* BaP3 (C2/m), As_P defect, Wyckoff position 8j (0.08, 0.27, 0.71), chemical potential limit giving the lowest defect formation energy: r²SCAN+rVV10 with HSE06 band edges ΔHf (EF = E_VBM + Eg/2) 0.09 eV
* Er3NdS6 (P21/m), Mg_Er defect, site 2e, (x, y, z) = (0.16, 0.25, 0.59), μ limit with the lowest defect E_form: r²SCAN with HSE06 band edges (remark: further charges may be stable) ΔHf (EF = E_VBM + Eg/2) 0.38 eV
* BiYO3 (R3c), V_Bi defect, at the chemical potential limit most favorable to the defect: r²SCAN with HSE06 band edges ΔHf (EF = E_VBM + Eg/2) 0.26 eV
* Ti2Sm2O5S2 (I4/mmm), N_O defect, at (0, 0.5, 0.1), Wyckoff 8g, synthesis conditions most conducive to this defect: r²SCAN with HSE06 band edges ΔHf (EF = E_VBM + Eg/2) 1.31 eV
* ZnNaP (P4/nmm), C_P defect, at the chemical potential limit most favorable to the defect: r²SCAN with HSE06 band edges ΔHf (EF = E_VBM + Eg/2) 2.49 eV
* beta-Ga2O3 (C2/m), Cu on Ga's site, site 4i at 0.34 0 0.19, in the growth that favours it most: r²SCAN with HSE06 band edges (remark: further charges may be stable) ΔHf (EF = E_VBM + Eg/2) 1.00 eV
* CdGa4As4Se (R3m), Cd vacancy, in the growth that favours it most: r²SCAN with HSE06 band edges (remark: further charges may be stable) ΔHf (EF = E_VBM + Eg/2) 0.89 eV
* Bi2O2(SO4) (C2/c), interstitial Li, in the growth that favours it most: r²SCAN with HSE06 band edges (remark: further charges may be stable) ΔHf (EF = E_VBM + Eg/2) 1.20 eV
* 1T-ZrSe2 (P-3m1), N on Se's site, in the growth that favours it most: r²SCAN+rVV10 with HSE06 band edges ΔHf (EF = E_VBM + Eg/2) 0.90 eV
* ErNaO2 (C2/c), C_O defect, 8f site at (0.21, 0.44, 0.21), most favorable growth conditions for the defect: r²SCAN with HSE06 band edges ΔHf (EF = E_VBM + Eg/2) 4.10 eV
* Ta6Sr3Si4O26 (P-62m), H_i defect, at the chemical potential limit most favorable to the defect: r²SCAN with HSE06 band edges ΔHf (EF = E_VBM + Eg/2) -0.54 eV
* Ga2SiS (I-42d), B_Si defect, at the chemical potential limit most favorable to the defect: r²SCAN with HSE06 band edges ΔHf (EF = E_VBM + Eg/2) 0.64 eV
* ordered Hg0.25Cd0.75Se (Pmn21), N_Se defect, under growth conditions most conducive to the defect, on the 2a site at (0, 0.83, 0.13): r²SCAN+rVV10 with HSE06 band edges ΔHf (EF = E_VBM + Eg/2) 3.93 eV
* AlIn2N3 (Cmc21), Si_Al defect, in equilibrium with the competing phases the host would decompose into: r²SCAN with HSE06 band edges (remark: Its formation energy is below zero at every Fermi level, so either the crystal takes up this defect in bulk, or a competing phase that would limit it isn't listed) ΔHf (EF = E_VBM + Eg/2) -1.14 eV
* SnSrS3 (Pnma), Sn_i defect, at the chemical potential limit most favorable to the defect: r²SCAN with HSE06 band edges (remark: further charges may be stable) ΔHf (EF = E_VBM + Eg/2) 2.42 eV
* YCuS2 (Pnma), interstitial S, in the growth that favours it most: r²SCAN with HSE06 band edges (remark: further charges may be stable) ΔHf (EF = E_VBM + Eg/2) 1.32 eV
* CsSbF4 (Pbam), V_F defect, at (0.11, 0.72, 0), Wyckoff 4g, synthesis conditions most conducive to this defect: r²SCAN with HSE06 band edges ΔHf (EF = E_VBM + Eg/2) 0.64 eV
* CuAu-ordered Ga0.5Al0.5As, Si_Al defect, at the chemical potential limit most favorable to the defect: r²SCAN with HSE06 band edges ΔHf (EF = E_VBM + Eg/2) 0.35 eV
* Zn4P6ON12 (I-43m), S on N's site, in equilibrium with the phases into which the crystal would decompose: r²SCAN with HSE06 band edges (remark: further charges may be stable) ΔHf (EF = E_VBM + Eg/2) 4.91 eV
* Sn3O4 (P42/mbc), O vacancy, site 8g at 0.33 0.83 0.25, in the growth that favours it most: r²SCAN with HSE06 band edges (remark: further charges may be stable) ΔHf (EF = E_VBM + Eg/2) 1.36 eV
* AgInSeS (Cc), Er on Ag's site, in the growth that favours it most: r²SCAN+rVV10 with HSE06 band edges (remark: further charges may be stable) ΔHf (EF = E_VBM + Eg/2) 1.77 eV
* Cu6As4S9 (P1), interstitial As, in the growth that favours it most: r²SCAN with HSE06 band edges (remark: further charges may be stable) ΔHf (EF = E_VBM + Eg/2) 1.60 eV
* breyite (CaSiO3) (P-1), V_Ca defect, 2i, frac. coords. 0.41 0.77 0.35, growth conditions minimizing the defect's E_form: r²SCAN with HSE06 band edges ΔHf (EF = E_VBM + Eg/2) 0.87 eV
* zinc-blende BeSe (F-43m), As_Se defect, at the chemical potential limit most favorable to the defect: r²SCAN with HSE06 band edges (remark: further charges may be stable) ΔHf (EF = E_VBM + Eg/2) 0.49 eV